Compound  Space group  Case  measured  Method  Remark  Result
tetragonal Sr₂HfRuO₆  I4/m  -  -  DFT (r2SCAN)  -  magnetic moment per atom 0.20 μB/atom
Ca2ZrO4  C2/m  -  -  DFT (r2SCAN)  -  ε∞ (r2SCAN) 3.44
Ca2Pt3AlSi4  C222  Ir substituting for Pt (4-fold site), 1 in 9  -  optB88-vdW  doubtful: it includes the strain energy of another functional's geometry  ΔE_sub 0.54 eV
Pd4SnTe  Cmcm  -  -  DFT (r2SCAN)  -  real part of the dielectric constant at a wavelength of 633 nm -6.4; dielectric loss factor ε″ at 633 nm wavelength 16
CdSiP2  I-42d  +1.5% biaxial strain in the (001) plane  -  DFT (r2SCAN)  -  average electron effective mass 0.35 m₀
monoclinic ordered ZnTe₀.₅Se₀.₅  Cm  missing Zn atom (v_Zn), site 2a at 0 0 0  -  hybrid DFT (HSE06)  -  (0/2-) thermodynamic transition level above the valence band edge 0.35 eV; (0/2-) thermodynamic transition level below the conduction band edge 1.75 eV
α-Ca₃Al₂N₄  -  -  -  DFT (r2SCAN)  -  average electron effective mass 0.43 m₀
tetragonal Ba₂NbVO₆  I4/mmm  element: V  -  PBEsol+U+V (U and V by linear response)  -  PBEsol+U+V max. site moment 1.52 μ_B
(NH4)2TeBr6  Fm-3m  -  -  r2SCAN+SOC  -  r²SCAN energy gap with spin-orbit interaction 1.88 eV
monoclinic Ag₂In₂Te₃Se  C2  at 300 K  -  r2SCAN+rVV10  -  force from third-order IFCs as % of that from second-order IFCs at classical thermal displacements 24; percentage contribution of four-phonon processes to the scattering of heat-carrying phonons 30; 100 × κC/(κP + κC) 9
Zn₂SiO₄-II  -  Li at an interstitial site (Liᵢ)  -  the study of a defect (r2SCAN, against HSE06's band edges)  -  defect formation energy at mid-gap under the most favorable growth conditions 0.50 eV; formation energy of the interstitial with the Fermi level at midgap, referenced to the pure element -1.61 eV
hexagonal Sc₁₀Ge₃As₃  P6̄2m  -  -  DFT (r2SCAN)  -  optical absorption per unit volume of a small spherical particle in water between 400 and 700 nm 15 μm²/μm³; optical absorption per unit volume of a small spherical particle in water between 700 and 1350 nm 6.0 μm²/μm³
TlLa(CO3)2  C2/c  -  -  r2SCAN+SOC  -  spin-orbit-induced spin splitting in the valence band 0.00 meV; linear-in-k valence-band spin-splitting parameter 0.00 eV Å; CB spin splitting 0.00 meV; k-linear conduction-band spin-splitting coefficient 0.00 eV Å
tetragonal VMnRuAl  P4mm  -  -  DFT (r2SCAN)  -  magnetic moment per atom 0.47 μB/atom
trigonal BiCo₂O₆  P3̄1m  (0001) surface  -  DFT (r2SCAN)  -  surface energy γ 0.68 J/m^2
tetragonal TaNiRhZn  I4̄m2  on the lattice of TaIrRhZn  -  DFT (LDA)  -  computed E_gap 0.00 eV
monoclinic C₁₀H₁₃ClN₄O  Cc  -  -  r2SCAN+rVV10 shifted to the HSE06 gap  -  refractive index (589 nm, 9° from c) 1.74; index of refraction along b at a wavelength of 589 nm 1.90; refractive index at 589 nm for light polarized almost perpendicular to the bc plane 1.90
orthorhombic Au₂Al  Pnma  -  -  DFT (r2SCAN)  -  reflectance at 450 nm 73 %; reflectance at 550 nm 74 %; reflectance at 633 nm 73 %; reflectance at 650 nm 73 %
monoclinic AgNb₂Se₂S₄  C2/m  -  -  r2SCAN+rVV10  -  E_exf 22.4 meV/Å^2; exfoliation energy E_exf 78 meV per atom; Fermi-level DOS of the isolated layer 0.48 per eV per atom; Φ_monolayer 5.57 eV; layer height h from lowest to highest nucleus 3.62 Å
tetragonal Fe₂NiPdN  P4/mmm  (110) surface, NiPdN-terminated, with 2 Fe beneath  -  DFT (r2SCAN)  -  work function Φ 4.84 eV
orthorhombic TaRuRhIr  Pmmm  -  -  DFT (r2SCAN)  -  absolute value of eQV_zz/h at the tantalum nucleus 204 MHz; position of the highest-frequency peak in the tantalum NQR spectrum 40.1 MHz
cubic Mg₆TiO₈  Fm3̄m  -  -  DFT (r2SCAN)  -  static k value 11.9
monoclinic K₂CaThS₄  P2/m  -  -  r2SCAN+rVV10  -  absolute value of eQV_zz/h at the thorium nucleus 1437 MHz; position of the highest-frequency peak in the thorium NQR spectrum 394 MHz
orthorhombic BaFe₂OS₂  Pmmn  -  -  r2SCAN and HSE06  -  highest longitudinal-optic (LO) polar mode frequency 690 cm⁻¹
Cu2CdSiSe3.583S0.417  Pmn21  random alloy  -  hybrid DFT (HSE06)  -  computed E_gap 1.65 eV
tetragonal ordered ScMg₀.₇₅Zn₀.₂₅  P4/mmm  -  -  DFT (r2SCAN)  -  average volume per atom 22.0 A^3/atom
trigonal KPbScCl₆  P3̄1c  -  -  r2SCAN shifted to the HSE06 gap+SOC  -  refractive index n (λ → ∞) 1.80; electronic dielectric constant 3.24; RI at 589 nm 1.85; Δn (long-wavelength limit) 0.073; birefringence value (Δn) at λ = 589 nm 0.086; Abbe number Vd 24
monoclinic Co₂SbAsS₂  P2₁  -  -  DFT-PBEsol  -  computed E_gap 0.44 eV
zinc-blende GaAs  F-43m  -  thermal conductivity = 0.44 W/(cm K) (zincblende, 300 K)  PET-OMat-S (machine-learned potential)  -  lattice thermal conductivity (κxx + κyy + κzz)/3 at 300 K 31.59 W/m·K; lattice thermal conductivity (κxx + κyy + κzz)/3 at 300 K with one isotope per element 32.22 W/m·K
hexagonal Hf₆AuSn₂  P6̄2m  -  -  DFT (r2SCAN)  -  worst-axis ρ0λ 63.1 ×10⁻¹⁶ Ω m²
orthorhombic Ta₃V₂W₃  Immm  -  -  DFT (r2SCAN)  -  second-order elastic constant C44 91.5 GPa; second-order elastic constant C55 75.2 GPa; second-order elastic constant C66 78.2 GPa
film of gold(100) [Fm3̄m] on potassium zinc fluoride (100) [Pm3̄m]  -  -  -  r2SCAN+rVV10  -  minimum distance across the interface d_min 2.91 Å; interface dipole barrier -0.0735 eV